orthorhombic ZnNiSc (space group Pnma) by r²SCAN → Sc 3d PDOS per atom integrated over occupied states 2.0, normalized first moment of the occupied Sc 3d projected density of states about E_F -2.06 eV, Ni 3d PDOS per atom integrated over occupied states 9.0, normalized first moment of the occupied Ni 3d projected density of states about E_F -2.00 eV, Zn 3d PDOS per atom integrated over occupied states 9.9, normalized first moment of the occupied Zn 3d projected density of states about E_F -7.33 eV
triclinic TcMg2N3 (space group P-1) by r²SCAN → Tc 4d PDOS per atom integrated over occupied states 5.0, occupied Tc 4d band centre relative to the VBM -4.47 eV, N 2p PDOS per atom integrated over occupied states 4.5, occupied N 2p band centre relative to the VBM -3.91 eV
Cu8Zn (space group I4/mmm) by r²SCAN → Cu 3d PDOS per atom integrated over occupied states 9.8, normalized first moment of the occupied Cu 3d projected density of states about E_F -3.12 eV, Zn 3d PDOS per atom integrated over occupied states 10, normalized first moment of the occupied Zn 3d projected density of states about E_F -7.74 eV
monoclinic C8H16Br4S2Te (space group P2_1/c) by r2SCAN+rVV10 → S 3p PDOS per atom integrated over occupied states 3.9, Br 4p PDOS per atom integrated over occupied states 5.4, occupied Br 4p band centre relative to the VBM -1.59 eV
Ti3V3Ge5 (space group C2/m) by r²SCAN → Ge 4p PDOS per atom integrated over occupied states 3.0, normalized first moment of the occupied Ge 4p projected density of states about E_F -3.61 eV
monoclinic PaNaCl5 (space group C2/c) by r2SCAN+rVV10 → Pa 6d PDOS per atom integrated over occupied states 2.0, Pa 5f PDOS per atom integrated over occupied states 1.8, occupied Pa 5f band centre relative to the VBM -1.55 eV, Cl 3p PDOS per atom integrated over occupied states 5.4, occupied Cl 3p band centre relative to the VBM -3.98 eV
trigonal SnBiSe (space group P3m1) by r2SCAN+rVV10 → Bi 6s PDOS per atom integrated over occupied states 1.8, occupied Bi 6s band centre relative to the VBM -10.80 eV, Bi 6p PDOS per atom integrated over occupied states 3.1, occupied Bi 6p band centre relative to the VBM -2.62 eV, Sn 5s PDOS per atom integrated over occupied states 1.8, occupied Sn 5s band centre relative to the VBM -6.33 eV
orthorhombic In4Ba5Te4S7 (space group Imm2) by r2SCAN+rVV10 → Ba 5p PDOS per atom integrated over occupied states 6.0, occupied Ba 5p band centre relative to the VBM -12.57 eV, In 5s PDOS per atom integrated over occupied states 1.0, occupied In 5s band centre relative to the VBM -6.17 eV, In 5p PDOS per atom integrated over occupied states 1.7, Te 5s PDOS per atom integrated over occupied states 1.7